Simulation summary

- BaZrN2 [P4/nmm], (001) surface: PET-MAD, on structures that it relaxed and DFT didn't (remark: on (001), O next to Ba, H to N) MLIP energy of adjacent coadsorbed H₂O fragments (MLIP-relaxed structures) -1.97 eV